According to v2-sregTM, monoclinic InGa3Sb2Bi2 in C2, No. 5 has a calculated energy band gap of 0.00 eV.
According to r2SCAN+rVV10, P-4m2 AlInAs2(100) [zincblende (110)] on P-3m1 HfSe2(0001) has a work of separation W_sep of 0.23 J m⁻², a shortest film–substrate distance of 3.31 Å and an interface dipole potential step ΔV of -0.10 eV.
According to HSE06, trigonal CsPbYI6 in P312, No. 149 has a calculated minimum direct band gap of 3.97 eV, a calculated E_g^SOC of 3.09 eV and a calculated lowest direct energy gap with spin–orbit effects of 3.09 eV.
According to rev-vdW-DF2, rhombohedral graphite (C) in R-3m (-2.4% biaxial strain in the (0001) plane) has a min. optical phonon freq. at Γ (imag. as negative) of 844.6 cm⁻¹.